First-principles data

| crystal | space group | method | result |
|---|---|---|---|
| SrCaGa<sub>4</sub>O<sub>8</sub> | #44 | r²SCAN | energy above the convex hull 64 meV per atom; cohesive energy per atom 5.11 eV atom⁻¹; crystallographic density D<sub>x</sub> 4.57 g/cc |
| LiAuF<sub>4</sub> | #15 | r²SCAN | energy above the convex hull 0.0 meV per atom; cohesive energy per atom 3.34 eV atom⁻¹; crystallographic density D<sub>x</sub> 6.05 g/cc; ΔE<sub>f</sub> with SOC -1.937 eV atom⁻¹ |
| Ba<sub>2</sub>NpAmO<sub>6</sub> | #12 | r2SCAN+U | energy above the convex hull 8 meV per atom; crystallographic density D<sub>x</sub> 8.33 g/cc |
| CuGa<sub>5</sub>S<sub>8</sub> | #5 | r²SCAN | energy above the convex hull 0.0 meV per atom; cohesive energy per atom 3.77 eV atom⁻¹; crystallographic density D<sub>x</sub> 3.84 g/cc |